DFT results

With LDA, we obtain for CoPt3 in Pm-3m a conventional cell volume of 55.16 Å³ and a number of formula units Z of 1.
With r2SCAN, we obtain for Tb2CuO4 in I4/mmm a conventional cell volume (14 atoms) of 173.7 Å³ and a volume per atom of 12.41 Å³.
With MACE-MPA-0 (machine-learned potential), we obtain for FeCoB2 in Pmn21 a conventional cell volume of 61.77 Å³ and a number of formula units Z of 2.
With PBEsol, we obtain for Co3Ni in Pm-3m a conventional cell volume (Z = 1) of 41.53 Å³.
With PBEsol, we obtain for ZnHg2SnTe4 in R3m a conventional cell volume (hexagonal axes, 24 atoms) of 839.6 Å³.
Calculations on InYO3 in R32 with LDA yield a conventional cell volume (hexagonal axes, 30 atoms) of 394.2 Å³.
With r2SCAN, we obtain for Al2HgS4 in Fd-3m a conventional cell volume (Z = 8) of 1098 Å³ and a volume per atom of 19.61 Å³.
Calculations on Bi2Ca2O5 in P21/c with PBEsol yield a conventional cell volume of 278.4 Å³ and a number of formula units Z of 2.